At the DFT-PBE level, CaF2 (Fm-3m) shows a unit cell volume (Z = 4) of 168.2 Å³.

At the DFT-r2SCAN level, MgCu$_5$ (Cmmm, orthorhombic) shows a unit cell volume of 148.9 Å³ and a number of atoms in the cell of 12.

At the DFT-PBEsol level, B2AsSb (P3m1) shows a unit cell volume (Z = 1) of 62.88 Å³.

According to DFT-PBE, W3Ni (Pm-3m) has a unit cell volume (4 atoms) of 59.59 Å³.

At the r2SCAN+rVV10 level, GaTeF (Pm, monoclinic) shows a unit cell volume of 136.5 Å³ and a number of atoms in the cell of 6.

According to r2SCAN+rVV10, CsSb2O3Br (Fmm2) has a unit cell volume (28 atoms) of 721.0 Å³.

At the DFT-r2SCAN level, Ga$_2$PAs (Pmn2$_1$, orthorhombic) shows a unit cell volume of 171.5 Å³ and a number of atoms in the cell of 8.

At the DFT-r2SCAN level, CuAuSn$_8$ (C222, orthorhombic) shows a unit cell volume of 494.6 Å³ and a number of atoms in the cell of 20.

According to DFT-r2SCAN, MgAg (I4$_1$/amd, tetragonal) has a unit cell volume (8 atoms) of 144.2 Å³.

At the DFT-r2SCAN level, ScRuSn$_2$ (I4/mmm, tetragonal) shows a unit cell volume of 327.7 Å³ and a number of formula units Z of 4.

According to DFT-r2SCAN, Sr$_3$GeO$_5$ (I4/mcm, tetragonal) has a unit cell volume of 532.1 Å³ and a number of atoms in the cell of 36.

At the DFT-r2SCAN level, Pt4Ag2Au5 (P-1) shows a unit cell volume (Z = 1) of 182.4 Å³ and a volume per atom of 16.58 Å³.

At the r2SCAN+U level, spinel manganese orthotitanate (Fd-3m, cubic) shows a unit cell volume of 649.6 Å³ and a number of atoms in the cell of 56.

According to DFT-r2SCAN, Na$_2$Si$_2$O$_5$ (sodium disilicate) (Ccc2, orthorhombic) has a unit cell volume (36 atoms) of 492.8 Å³.

At the DFT-PBEsol level, NbO (niobium monoxide) (Pm-3m, cubic) shows a unit cell volume (Z = 3) of 73.67 Å³ and a volume per atom of 12.28 Å³.

At the DFT-r2SCAN level, Y3Mg2Cu3Tl (Amm2) shows a unit cell volume of 382.5 Å³, a number of formula units Z of 2 and a volume per atom of 21.25 Å³.

At the DFT-PBEsol level, LaSr4 (R-3m) shows a unit cell volume (hexagonal axes) of 699.1 Å³ and a number of atoms in the cell of 15.

According to PET-OMat-S (machine-learned potential), S$_2$MoO$_9$ (Cmmm, orthorhombic) has a unit cell volume of 281.4 Å³ and a number of atoms in the cell of 24.

According to vdW-DF-cx, ScAuSe$_2$ (R-3m, rhombohedral) has a unit cell volume (hexagonal axes, 12 atoms) of 305.0 Å³ and a volume per atom of 25.42 Å³.

At the CHGNet 0.3.0 (machine-learned potential) level, RuW$_7$ (Im-3m, cubic) shows a unit cell volume (16 atoms) of 255.7 Å³.

At the r2SCAN+rVV10 level, C$_5$H$_8$S$_2$ (P2$_1$/c, monoclinic) shows a unit cell volume of 579.0 Å³ and a number of formula units Z of 4.

According to DFT-r2SCAN, Hf$_3$Ni$_{20}$B$_6$ (Fm-3m, cubic) has a unit cell volume of 1182 Å³ and a number of atoms in the cell of 116.

According to SevenNet-l3i5 (machine-learned potential), AuCuCl$_2$ (P4/mmm, tetragonal) (remark: doubtful: it relaxed to a cell whose proportions differ from the given one's by over 8%) has a unit cell volume (4 atoms) of 116.4 Å³.

At the B3LYP level, Rb3Sb2Br9 (P-3m1) shows a unit cell volume (14 atoms) of 578.2 Å³ and a volume per atom of 41.30 Å³.